DFT results

With DFT (r2SCAN), we obtain for monoclinic NiNa₂CuO₄ (space group P2/m, No. 10) (remark: doubtful: two programs disagree under PBEsol) a total spin moment per formula unit of 2.88 μB.
Calculations on monoclinic AgCuMnO₄ (space group P2/m, No. 10) with r2SCAN+U (remark: the magnetic order is undecided) yield a magnetic moment of 0.00 μB per formula unit.
Calculations on Y(NH2)3 (space group P-1) with r2SCAN+D3 yield a net moment per formula unit of 0.00 μB.
With revTPSS, we obtain for orthorhombic NiSO₄ (nickel sulfate) (space group Cmcm, No. 63) (remark: in its own antiferromagnetic order) a magnetic moment of 0.00 μB/formula unit.
With r2SCAN+rVV10, we obtain for monoclinic Eu(NO₃)₃ (space group P2₁/c, No. 14) a magnetic moment per formula unit of 6.00 μB.
Calculations on monoclinic Mn₂NbVO₇ (space group Cm, No. 8) with PBEsol0 (remark: another spin order may be lower) yield a magnetic moment of 10.00 μB per formula unit.
With DFT (r2SCAN), we obtain for TaOsIrBe (space group F-43m) a total spin moment of 0.00 μB/formula unit.
Calculations on AlTi2Se4 (space group Pm) with r2SCAN+rVV10 yield a magnetic moment of 1.3 μB per formula unit.
With DFT (r2SCAN), we obtain for tetragonal VCo₆Si (space group P4/mmm, No. 123) a net moment of 6.61 μB/formula unit.
Calculations on trigonal Hf₂CoCuGe₂ (space group P3m1, No. 156) with DFT (r2SCAN) yield a M_tot per f.u. of 0.00 μ_B.
With DFT (r2SCAN), we obtain for tetragonal Y₅Ru₂Ge (space group I4/mcm, No. 140) a net magnetic moment of 0.00 μB per formula unit.
Calculations on hexagonal YIrSi (space group P6₃/mmc, No. 194) with DFT (PBE) yield a net magnetic moment of 0.00 μB/formula unit.
With hybrid DFT (HSE06), we obtain for cubic GeSi₇ (space group P-43m, No. 215) a total magnetization of 0.00 μB per formula unit.
With r2SCAN+rVV10, we obtain for orthorhombic BeB₂C₂ (space group Pmmn, No. 59) a magnetic moment per formula unit of 0.00 μB.
Calculations on monoclinic LaMnRhO₄ (space group P2₁/c, No. 14) with r2SCAN+U yield a magnetic moment per formula unit of 0.00 μB.
Calculations on triclinic K₇Ba₈CuNb₈S₃₂ (space group P1, No. 1) with HSEsol yield a net magnetic moment of 0.00 μB/formula unit.
With DFT (r2SCAN), we obtain for orthorhombic Hf₄CN₃ (space group Cmmm, No. 65) a magnetic moment of 0.00 μB/formula unit.
With hybrid DFT (HSE06), we obtain for MgZn(CN2)2 (space group R-3m) a magnetic moment per formula unit of 0.00 μB.
With DFT (r2SCAN), we obtain for tetragonal GaIr₂O₆ (space group P4₂/mnm, No. 136) (remark: the magnetic order is undecided) a net moment per formula unit of 0.00 μB.
With r2SCAN+rVV10, we obtain for AuI2Br (space group P41212) a total magnetic moment per formula unit of 0.00 μB.
Calculations on trigonal ZnSnSb₂ (zinc tin antimonide) (space group P3m1, No. 156) with r2SCAN+rVV10 yield a magnetic moment of 0.00 μB/formula unit.
With DFT (r2SCAN), we obtain for tetragonal Cu₂BeGeSe₄ (space group I-42m, No. 121) a total magnetic moment of 0.00 μB/formula unit.
Calculations on rhombohedral MnBO₃ (space group R-3c, No. 167) with DFT (PBEsol) (remark: another spin order may be lower) yield a total spin moment of 4.0 μB per formula unit.
Calculations on orthorhombic CaYCuO₃ (space group Pbcm, No. 57) with DFT (r2SCAN) yield a magnetic moment per formula unit of 0.00 μB.